Within r2SCAN, 19H-silicon carbide (biaxially strained by +0.5% in the (10-10) plane) is found to have a total energy per atom referenced to zero strain of 0.892 meV per atom and a direction-averaged in-plane stress σ_ip (positive for tension) of 2.843 GPa.
HfTi5N6 (#10) (biaxially strained by -1.2% in the (001) plane) was studied in PET-OMat-S (machine-learned potential), where its total energy per atom referenced to zero strain equals 4.264 meV per atom and its direction-averaged in-plane stress σ_ip (positive for tension) equals -5.762 GPa.
TiSiC2 (#115) (biaxially strained by -2% in the (110) plane) was studied in PET-OMat-S (machine-learned potential), where its total energy per atom referenced to zero strain equals 5.542 meV per atom and its direction-averaged in-plane stress σ_ip (positive for tension) equals -3.945 GPa.
Within GFN1-xTB (tight binding), TiSi3C4 (#115) (biaxially strained by +2% in the (001) plane) is found to have a total energy per atom referenced to zero strain of 8.259 meV per atom and a direction-averaged in-plane stress σ_ip (positive for tension) of 5.775 GPa.
Within PET-MAD-S 1.6+D3(BJ) (machine-learned potential), LiGaAsCl (#24) (biaxially strained by -1% in the (010) plane) is found to have a total energy per atom referenced to zero strain of 0.702 meV per atom and a direction-averaged in-plane stress σ_ip (positive for tension) of -0.523 GPa.
Within PET-OMAD-S (machine-learned potential), Nb (niobium) ([110] axis strained by -3%, remaining dimensions unchanged) is found to have a total energy per atom referenced to zero strain of 9.203 meV per atom and a uniaxial tensile stress (negative in compression) of -5.735 GPa.
Within PBE, rocksalt calcium selenide (#225) (ε_[001] = +1%, uniaxial) is found to have a total energy per atom referenced to zero strain of 0.786 meV per atom and a uniaxial tensile stress (negative in compression) of 0.944 GPa.
Within WC, K2Te (potassium telluride) (#225) (ε_[001] = +1%, uniaxial) is found to have a total energy per atom referenced to zero strain of 0.277 meV per atom and a uniaxial tensile stress (negative in compression) of 0.197 GPa.
zinc-blende GaAs (F-43m) (+3% uniaxial strain along [001]) was studied in PBEsol, where its total energy per atom referenced to zero strain equals 5.037 meV per atom and its uniaxial tensile stress (negative in compression) equals 2.429 GPa.
Within PET-OMAD-S (machine-learned potential), rutile germanium dioxide (biaxially strained by +3% in the (100) plane) is found to have a total energy per atom referenced to zero strain of 20.33 meV per atom and a direction-averaged in-plane stress σ_ip (positive for tension) of 11.33 GPa.
orthorhombic osmium diboride (#59) (biaxially strained by +2.4% in the (010) plane) was studied in MACE-MPA-0 (machine-learned potential), where its total energy per atom referenced to zero strain equals 17.47 meV per atom and its direction-averaged in-plane stress σ_ip (positive for tension) equals 12.41 GPa.
bct indium (biaxially strained by +1% in the (001) plane) was studied in PET-OMAD-S (machine-learned potential) (remark: doubtful), where its total energy per atom referenced to zero strain equals 0.022 meV per atom and its direction-averaged in-plane stress σ_ip (positive for tension) equals 0.153 GPa.
Within MS2, MgZnO2 (P4/mmm) (-1.2% biaxial strain in the (001) plane) is found to have a total energy per atom referenced to zero strain of 2.592 meV per atom and a direction-averaged in-plane stress σ_ip (positive for tension) of -4.000 GPa.
Within Tersoff (force field), wurtzite ZnO (P63mc) (+2.25% uniaxial strain along [0001]) is found to have a total energy per atom referenced to zero strain of 2.807 meV per atom and a uniaxial tensile stress (negative in compression) of 3.488 GPa.
Within PBEsol, Cu (Fm-3m) (+1.6% biaxial strain in the (001) plane) (remark: doubtful) is found to have a total energy per atom referenced to zero strain of 1.654 meV per atom.
cassiterite (tin dioxide) (biaxially strained by -3% in the (001) plane) was studied in revTPSS, where its total energy per atom referenced to zero strain equals 23.42 meV per atom and its direction-averaged in-plane stress σ_ip (positive for tension) equals -9.322 GPa.